First-principles data

r2SCAN+rVV10 predicts that Ac2SI2 [R-3m] has a reflectance (450 nm) of 19 %, a reflectance (550 nm) of 27 %, a reflectance (633 nm) of 35 % and a reflectance (650 nm) of 40 %.
DFT (r2SCAN) gives SrPd3O6 [Cmmm] a reflectance (450 nm) of 40 %, a reflectance (550 nm) of 42 %, a reflectance (633 nm) of 41 % and a reflectance (650 nm) of 41 %.
DFT (r2SCAN) predicts that LaZn2 [P63/mmc] has a reflectance (450 nm) of 69 %, a reflectance (550 nm) of 73 %, a reflectance (633 nm) of 69 % and a reflectance (650 nm) of 68 %.
DFT (r2SCAN) predicts that MnCuSb2 [Amm2] has a reflectance (450 nm) of 57 %, a reflectance (550 nm) of 62 %, a reflectance (633 nm) of 67 % and a reflectance (650 nm) of 67 %.
DFT (r2SCAN) predicts that LaPdGe [I41md] has a reflectance (450 nm) of 42 %, a reflectance (550 nm) of 39 %, a reflectance (633 nm) of 52 % and a reflectance (650 nm) of 55 %.
DFT (r2SCAN) predicts that TiHg [P4/mmm] has a reflectance (450 nm) of 44 %, a reflectance (550 nm) of 50 %, a reflectance (633 nm) of 51 % and a reflectance (650 nm) of 51 %.
DFT (r2SCAN) gives SrCa4InAl5 [P-6m2] a reflectance (450 nm) of 55 %, a reflectance (550 nm) of 54 %, a reflectance (633 nm) of 53 % and a reflectance (650 nm) of 53 %.
DFT (r2SCAN) gives ErCu2Si2 [I4/mmm] a reflectance (450 nm) of 47 %, a reflectance (550 nm) of 46 %, a reflectance (633 nm) of 54 % and a reflectance (650 nm) of 54 %.
r2SCAN+rVV10 gives Hf4AsTe5 [C2/m] a reflectance (450 nm) of 34 %, a reflectance (550 nm) of 44 %, a reflectance (633 nm) of 50 % and a reflectance (650 nm) of 50 %.
r2SCAN+rVV10 predicts that K3Pd3As2 [R-3m] has a reflectance (450 nm) of 18 %, a reflectance (550 nm) of 22 %, a reflectance (633 nm) of 38 % and a reflectance (650 nm) of 39 %.
DFT (r2SCAN) predicts that Sr2CuZn4Ga3 [P-4m2] has a reflectance (450 nm) of 54 %, a reflectance (550 nm) of 64 %, a reflectance (633 nm) of 61 % and a reflectance (650 nm) of 61 %.
DFT (r2SCAN) predicts that Ti2PtZn2 [I4/mmm] has a reflectance (450 nm) of 46 %, a reflectance (550 nm) of 52 %, a reflectance (633 nm) of 53 % and a reflectance (650 nm) of 54 %.
DFT (r2SCAN) gives V4AuGaC2 [P-6m2] a reflectance (450 nm) of 50 %, a reflectance (550 nm) of 54 %, a reflectance (633 nm) of 59 % and a reflectance (650 nm) of 58 %.
DFT (r2SCAN) gives SrAcZn2 [Fm-3m] a reflectance (450 nm) of 74 %, a reflectance (550 nm) of 62 %, a reflectance (633 nm) of 59 % and a reflectance (650 nm) of 58 %.
DFT (r2SCAN) gives Ba2AuGa [P21/m] a reflectance (450 nm) of 42 %, a reflectance (550 nm) of 47 %, a reflectance (633 nm) of 51 % and a reflectance (650 nm) of 52 %.
DFT (r2SCAN) predicts that Ba2MgPd4Sn3 [P-4m2] has a reflectance (450 nm) of 36 %, a reflectance (550 nm) of 59 %, a reflectance (633 nm) of 58 % and a reflectance (650 nm) of 58 %.
DFT (r2SCAN) predicts that Mg2InAl [P4/mmm] has a reflectance (450 nm) of 86 %, a reflectance (550 nm) of 86 %, a reflectance (633 nm) of 83 % and a reflectance (650 nm) of 82 %.
r2SCAN+rVV10 predicts that La4Sb2Te [I-42d] has a reflectance (450 nm) of 32 %, a reflectance (550 nm) of 25 %, a reflectance (633 nm) of 27 % and a reflectance (650 nm) of 33 %.
DFT (r2SCAN) predicts that SrAuGa [P63/mmc] has a reflectance (450 nm) of 56 %, a reflectance (550 nm) of 61 %, a reflectance (633 nm) of 64 % and a reflectance (650 nm) of 65 %.
r2SCAN+rVV10 predicts that SrCa2P [R-3m] has a reflectance (450 nm) of 23 %, a reflectance (550 nm) of 23 %, a reflectance (633 nm) of 34 % and a reflectance (650 nm) of 39 %.
DFT (r2SCAN) gives Sr2Ir4SnSb3 [P-4m2] a reflectance (450 nm) of 41 %, a reflectance (550 nm) of 48 %, a reflectance (633 nm) of 51 % and a reflectance (650 nm) of 52 %.
DFT (r2SCAN) gives ordered Y5Ge1.5Si1.5 [P-62m] a reflectance (450 nm) of 48 %, a reflectance (550 nm) of 44 %, a reflectance (633 nm) of 47 % and a reflectance (650 nm) of 47 %.
DFT (r2SCAN) gives Sr2Zn4Sn3Bi [P-4m2] a reflectance (450 nm) of 58 %, a reflectance (550 nm) of 59 %, a reflectance (633 nm) of 56 % and a reflectance (650 nm) of 55 %.
DFT (r2SCAN) predicts that La8RhAl2 [Immm] has a reflectance (450 nm) of 60 %, a reflectance (550 nm) of 62 %, a reflectance (633 nm) of 65 % and a reflectance (650 nm) of 65 %.
DFT (r2SCAN) gives Ag5Au4Sn [C2/m] a reflectance (450 nm) of 61 %, a reflectance (550 nm) of 74 %, a reflectance (633 nm) of 79 % and a reflectance (650 nm) of 80 %.
DFT (r2SCAN) predicts that LaRh3C [Pm-3m] has a reflectance (450 nm) of 40 %, a reflectance (550 nm) of 53 %, a reflectance (633 nm) of 51 % and a reflectance (650 nm) of 51 %.
DFT (r2SCAN) predicts that Y2RuRh3Si4 [P-4m2] has a reflectance (450 nm) of 42 %, a reflectance (550 nm) of 51 %, a reflectance (633 nm) of 53 % and a reflectance (650 nm) of 53 %.
r2SCAN+rVV10 gives SrCaCuAl [R3m] a reflectance (450 nm) of 59 %, a reflectance (550 nm) of 64 %, a reflectance (633 nm) of 71 % and a reflectance (650 nm) of 70 %.
DFT (r2SCAN) predicts that V3N2 [R-3c] has a reflectance (450 nm) of 56 %, a reflectance (550 nm) of 56 %, a reflectance (633 nm) of 59 % and a reflectance (650 nm) of 59 %.
DFT (r2SCAN) gives CaMgZn [P-62m] a reflectance (450 nm) of 72 %, a reflectance (550 nm) of 69 %, a reflectance (633 nm) of 66 % and a reflectance (650 nm) of 67 %.
DFT (r2SCAN) predicts that RhPt2Zn [P4/mmm] has a reflectance (450 nm) of 62 %, a reflectance (550 nm) of 70 %, a reflectance (633 nm) of 75 % and a reflectance (650 nm) of 76 %.
DFT (r2SCAN) predicts that LaSc2MgPd4 [R-3m] has a reflectance (450 nm) of 43 %, a reflectance (550 nm) of 44 %, a reflectance (633 nm) of 63 % and a reflectance (650 nm) of 66 %.